{"formula": "monoclinic NbTe4Ti", "sg": "P2/m", "xc": "r2SCAN+rVV10", "Ti 3d contribution to N(EF) in states per eV per Ti atom": 1.13, "Nb 4d contribution to N(EF) in states per eV per Nb atom": 1.37, "Te 5s contribution to N(EF) in states per eV per Te atom": 0.006, "Te 5p contribution to N(EF) in states per eV per Te atom": 0.20}
{"formula": "monoclinic CaF10Ti2", "sg": "C2", "xc": "r²SCAN", "remark": "has imaginary modes", "ion-clamped dielectric constant": 2.18, "refractive index n": 1.48, "optical birefringence": 0.010, "reflectance R (hν < Eg)": 0.037, "electronic polarizability volume [Å³ per formula unit]": 13.8, "highest infrared-active longitudinal optical mode frequency [1/cm]": 797}
{"formula": "B2 HoHg (100)/cubic Co3O4 (100) interface", "xc": "r2SCAN+rVV10", "remark": "this method failed a lab check: work of separation", "W_sep [J m⁻²]": 5.83}
{"formula": "tetragonal Ga2NiRh3", "sg": "P4/mmm", "xc": "r²SCAN", "absolute value of eQV_zz/h at the gallium nucleus [MHz]": 3.40, "highest-frequency Ga NQR line [MHz]": 1.70}